Computed values

Ba₂Ni(BO₃)₂ (C2/m, monoclinic), at 600 K by r2SCAN+U → lattice thermal conductivity 1.5 W/(m K), isotopically pure lattice thermal conductivity 1.5 W/(m K), polycrystalline lattice thermal conductivity (100 nm grain size) 1.4 W/(m K), lattice thermal diffusivity (D_lat) 0.51 mm²/s, volumetric specific heat at constant volume 2.93 MJ/(m³ K), heat-capacity-weighted anharmonic phonon linewidth as a percentage of frequency 6.0